Crystal, Space group, Method, E_form [eV/atom]
monoclinic PuCu₂K₂Te₄, C2/m, r2SCAN+rVV10, -0.92
orthorhombic MoTaTi₂, Immm, r²SCAN, -0.08